Calculated properties

NaPd3HgS2 (sodium palladium mercury sulfide) (R-3m, rhombohedral) was studied in DFT (r2SCAN), where its enthalpy of formation equals -0.5 eV/atom. Within DFT (r2SCAN), Sr6Ni2ZnGe (strontium nickel zinc germanide) (Pmm2, orthorhombic) is found to have an enthalpy of formation of -0.2 eV/atom. Within DFT (r2SCAN), the Mn-Au-Al compound Mn2Au2Al (I4/mmm, tetragonal) is found to have an enthalpy of formation of -0.3 eV/atom. Within DFT (r2SCAN), EuBi(BO3)2 (R-3) is found to have an enthalpy of formation of -2.5 eV/atom. MgAl2Se4 (Fd-3m) was studied in hybrid DFT (HSE06), where its enthalpy of formation equals -1.1 eV/atom. Within DFT-PBE, HgMoO4 (mercury molybdenum oxide) (C2/c, monoclinic) is found to have an enthalpy of formation of -1.4 eV/atom. Within r²SCAN+D4, LiAlAsCl7 (P6_3mc, hexagonal) is found to have an enthalpy of formation of -1.5 eV/atom. Within DFT (r2SCAN), LiSrPo3 (Cmcm) is found to have an enthalpy of formation of -1.0 eV/atom. ReAlSi (rhenium aluminum silicide) (Fmm2, orthorhombic) was studied in DFT (r2SCAN), where its enthalpy of formation equals -0.5 eV/atom. Within SevenNet-0 (machine-learned potential), NbTi2C3 (niobium titanium carbide) (P-3m1, trigonal) is found to have an enthalpy of formation of -0.8 eV/atom. the Pt-Ni-Cu compound PtNi2Cu (P3m1, trigonal) was studied in DFT-PBE (remark: doubtful: it includes the strain energy of another functional's geometry), where its enthalpy of formation equals 0.0 eV/atom. NaBO2 (Pna2_1, orthorhombic) was studied in DFT (r2SCAN), where its enthalpy of formation equals -2.3 eV/atom. When NaBO2 (trigonal, R-3c) is measured, the formation enthalpy is -976 kJ/mol (298 K).